Within PET-MAD-S 1.6+D3(BJ) (machine-learned potential), an ultrathin sheet of AlGaSeS (parallel-stacked bilayer, Se on top of S) is found to have a binding energy of the two layers of 0.183 J/m². An ultrathin sheet of HfSSe (parallel-stacked bilayer, Se on top of S) was studied in LDA, where its binding energy of the two layers equals 0.100 J/m².